Crystal	Symmetry	System	Theory	Remark	Result	experimental value
TiSi4C5	I-4	-	PBEsol	-	frequency of the lowest Γ-point optical mode (negative values denote imaginary frequencies) 284.4 cm^-1	-
In₃As₂Sb	Imm2	-	PET-MAD-S 1.6 (machine-learned potential)	-	ΔE_f -0.3 eV/atom	-
baddeleyite-type HfO₂	-	Si–Ca complex (Si_{Hf}–Ca_{Hf})	r2SCAN	the host may rearrange around Ca_Hf–Si_Hf(+1); a lower state of Ca_Hf–Si_Hf(+1) may be missing; the host may rearrange around Ca_Hf–Si_Hf(0)	(+1/0) charge transition level above the VBM -0.07 eV	-
CI₃F	Pnma	at the lattice parameters of CBr₃F	HSE06+D3(BJ)	-	calculated min. direct gap 2.557 eV; hole effective mass m_h* harmonically averaged over directions 0.749 m0	-
ZrSeHI	-	sheet, parallel bilayer, Se-on-H stacking	vdW-DF-cx	-	bilayer E_bind per unit area 0.317 J/m²	-
CuTeCl₅	P4/n	temperature: 300, bands: hse06, carriers: electrons, doping: 19	strained cells' levels (r2SCAN, without spin-orbit coupling)	-	CBM deformation potential E_def 1.8 eV	-
SrFe2PN	Cmcm	-	r2SCAN	-	ΔE_f -0.7 eV/atom	-
Pd2CuSn	P4/mmm	-	TM	-	volume 15 Å³/atom	-
Li₂Ba₂ThS₅	C2/m	-	r2SCAN+rVV10	-	incompressibility 45 GPa	-
LiBa2TcH6	P-3m1	-	r2SCAN	-	volume 13 Å³/atom	-
hexagonal ZnTe	P6₃mc	(0001) biaxial strain, ε = +2.4%	PBEsol on HSE06 bands with spin–orbit coupling	-	isotropically averaged electron mobility μ_e at 300 K 574.1 cm² V⁻¹ s⁻¹; mean electron mobility in the plane of strain at 300 K 608.7 cm² V⁻¹ s⁻¹; electron mobility perpendicular to the strained plane at 300 K 504.8 cm² V⁻¹ s⁻¹; Tr(μ_h)/3 at T = 300 K 116.3 cm² V⁻¹ s⁻¹; average hole drift mobility in the plane of strain at 300 K 82.10 cm² V⁻¹ s⁻¹; out-of-plane hole mobility at 300 K (normal to the strain plane) 184.6 cm² V⁻¹ s⁻¹	ZnTe (phase not stated): electron mobility = 340 cm²/(V s) (298 K, measured on illuminated samples); unstrained ZnTe (zinc blende, F-43m): hole mobility = 100 cm²/(V s) (approximate)
MgNiPdZn	F-43m	-	r2SCAN	-	real permittivity ε′ at 633 nm -5.0; ε_2 at 633 nm 14	-
CaY₂Al	P4/mmm	-	r2SCAN	-	magnetization 0.076 T; spin polarisation P(E_F) 37 %	-
Mn₂Ni₄GaAl	P4/mmm	(112) surface, terminated by Mn₂Ni₄GaAl over Mn₂Ni₄GaAl	r2SCAN	-	Δz of surface Ni (positive away from the slab center) -0.13 angstrom; Δz of surface Mn (positive away from the slab center) 0.10 angstrom; Δz of surface Ga (positive away from the slab center) 0.09 angstrom; Δz of surface Al (positive away from the slab center) 0.04 angstrom	-
SrLa₂S₂F₄	I4/mmm	absolute temperature 300 K	r2SCAN	-	a-axis lattice thermal conductivity 4.1 W/(m K); lattice contribution to the b-axis thermal conductivity 4.1 W/(m K); κ_L along c 3.2 W/(m K)	-
SrAu₄ZnIn	I-4m2	(100) surface, 10.6 Å slab	PBEsol	-	E_vac − E_F 4.6 eV	-